Computed values

Task: estimate the DFT (r2SCAN) result for trigonal NaTlNpF₆ in P3̄1c.
Answer: calculated E_g 2.03 eV

Q: What does DFT (r2SCAN) give for hexagonal YZr₂Ga₆ in P6/mmm?
A: The main component V_zz of the EFG tensor at Ga is -1.14 ×10²¹ V/m², the EFG asymmetry parameter η at the Ga site is 0.61, the magnitude of e²qQ/h at the Ga site is 4.70 MHz and the frequency of the uppermost Ga NQR line is 2.49 MHz.

Task: estimate the hybrid DFT (HSE06) result for the N interstitial in germanium-oxygen glass (33.3 at.% Ge and 66.7 at.% O) (mean value for the sites sampled) (remark: this method missed its lab check; a learned potential made the glass; often inside a band).
Answer: vertical charge transition level above the VBM, charge 0 to -1 5.92 eV and vertical defect level below E_c, charge state 0 to -1 -0.71 eV

Q: What does hybrid DFT (HSE06) give for tetragonal Ag₂HgGeSe₄ in I4̄2m?
A: The calculated E_g is 0.49 eV.

Task: estimate the r2SCAN and r2SCAN+rVV10 result for tetragonal CH₃LaO₇S in P4₃.
Answer: high-frequency dielectric constant 2.80, ionic contribution to the dielectric constant 5.57, refraction index 1.67, refractive index anisotropy (Δn) 0.018, reflectance R (hν < E_g) 0.064 and electronic polarizability 12.7 Å³ per formula unit

Q: What does DFT (r2SCAN) give for monoclinic In₃SbS₃ in Cm?
A: The mean distance between the antimony site and the 4 closest atoms is 2.784 Å.

Q: What does DFT (r2SCAN) give for a randomly mixed alloy of V₀.₂₅Nb₀.₇₅ in Im3̄m?
A: The E_f is 0.05 eV atom⁻¹.

Task: estimate the r2SCAN with HSE06 band edges result for the La vacancy in monoclinic La₂GaN₃ in C2/c (8f site at (0.24, 0.21, 0.85), in equilibrium with the host's decomposition products).
Answer: defect formation energy ΔH_D,q (q = 0, E_F = E_V) 4.89 eV and defect formation energy ΔH_D,q (q = -3, E_F = E_V) 7.73 eV